Computed values

Compound & Symmetry & Functional & Result \\
\hline
zinc-blende InAs & F-43m & PW91 & conventional cell volume (Z = 4) 235.3 Å³ \\
ZrTi3Au4 & P4mm & r2SCAN & unit cell volume 141.1 Å³; number of formula units Z 1 \\
C8H10Se4 & P2_1 & HSE06+D3 & unit cell volume 564.0 Å³; number of atoms in the cell 44 \\
MoIr2Rh4Ga & P4/mmm & OFR2 & unit cell volume (Z = 1) 111.1 Å³ \\
Al2PSb & Pmc2_1 & HSE06 & unit cell volume 196.2 Å³; number of atoms in the cell 8 \\
CaCu3Zn2 & P6/mmm & r2SCAN & unit-cell volume (Z = 1) 93.66 Å³; volume per atom 15.61 Å³ \\
TiTaNb4N6 & P-6m2 & r2SCAN+SOC & volume of the unit cell 125.5 Å³; number of formula units Z 1; volume per atom 10.46 Å³ \\
W2Re2S7Se & P3m1 & PBE+D3(BJ) & unit-cell volume (12 atoms) 208.5 Å³ \\
LuVO4 & P2_1 & PBE & unit-cell volume 140.0 Å³; number of formula units Z 2 \\
Li2SrSb2 & I4/mmm & PBE & cell volume 257.3 Å³; number of atoms in the cell 10; volume per atom 25.73 Å³ \\
NbRh2Co & Ama2 & PET-OMat-S (machine-learned potential) & unit cell volume (Z = 4) 224.7 Å³ \\
Y3RuZn2 & P4/mmm & PBEsol & unit-cell volume (Z = 1) 125.4 Å³; volume per atom 20.90 Å³ \\